- Rh4Fe in I4/m, no. 87: r²SCAN+rVV10 (remark: not the ground state) ΔH_f -0.1 eV atom⁻¹
- Ti5O9 in P1, no. 1: r²SCAN+U (remark: without LO-TO splitting) highest Γ-point phonon frequency 773 cm-1
- Ni3Pd4Cu2 in C2/m, no. 12: r2SCAN meta-GGA ρλ product along the least favorable axis 14.4 ×10⁻¹⁶ Ω m², current spin polarisation P 53 %
- delafossite CuRhO2 in R-3m, interstitial He: r2SCAN meta-GGA change in total magnetization of the cell upon insertion of one He atom 0.00 μB
- C12H6N2S4 in P2_1/c, no. 14: r²SCAN+rVV10 m_e* along b 4.5 m₀, effective electron mass at 11° to the a direction 8.7 m₀, electron effective mass along a direction 11° from the reciprocal axis c* 22 m₀
- LuVBi2 in C2/m, no. 12: r²SCAN+rVV10 net magnetization 0.0 Bohr magnetons per atom
- LiSiB in F-43m, no. 216: r2SCAN meta-GGA energy of the ZrBeSi-type phase relative to this phase 56 meV atom⁻¹
- BaAl(BO3)F2 in P-62c, no. 190, electron transport: r²SCAN+SOC Seebeck coefficient at 300 K and a carrier concentration of 1e+18 cm⁻³ -394 μV/K, Seebeck coefficient at 300 K and a carrier concentration of 1e+19 cm⁻³ -204 μV/K, Seebeck coefficient at 300 K and a carrier concentration of 1e+20 cm⁻³ -61 μV/K
- Cu2CdSiSeS3 in Cm, Cr on Cu's site: r²SCAN with HSE06 band edges (remark: further charges may be stable) zero-phonon line energy E_ZPL for capture of an electron by the defect with charge +1 1.06 eV, E_rel (e⁻ capture at q = +1) 0.16 eV, average phonon energy for electron capture in charge state +1 38 meV, lower bound to the Huang-Rhys S factor for electron capture at a centre in charge state +1 4.2, classical electron capture barrier for charge state +1 1.28 eV, emission maximum assuming radiative electron capture by a center of charge +1 0.90 eV
- LiN3 in C2/m: r2SCAN meta-GGA nearest-neighbour spacing d(N–N) 1.17 Å, shortest Li–N bond length 2.18 Å
- KUO3Br in Cmcm, no. 63: r2SCAN meta-GGA atomic volume 22 A^3/atom
- FeCo8 in I4/mmm, no. 139, -1.6% [100] uniaxial strain: MEAM (force field) atomic volume 11 A^3/atom
- cubic spinel ZnIn2O4: an optimally tuned hybrid (PBE-based) tuned fraction of short-range exact exchange 23.2 %, quadratic spread of the Wannier function used to tune the functional 1.41 Å²
- Na2SnS3 in Cmc2_1, no. 36: perturbation theory (r²SCAN) ε_∞ (AMSET input) 3.8
- LiErMgWN4 in Pc, no. 7: r2SCAN meta-GGA (remark: 4f levels left out) computed VBM–CBM gap 3.0 eV
- BiInTa2O8 in P-1, no. 2, hole carriers: r²SCAN+SOC (remark: The holes are so heavy that they may hop rather than move in bands, which the calculation assumes) Seebeck coefficient at 300 K and a carrier concentration of 1e+18 cm⁻³ 746 μV/K, Seebeck coefficient at 300 K and a carrier concentration of 1e+19 cm⁻³ 548 μV/K, Seebeck coefficient at 300 K and a carrier concentration of 1e+20 cm⁻³ 349 μV/K, Seebeck coefficient at 300 K and a carrier concentration of 1e+21 cm⁻³ 150 μV/K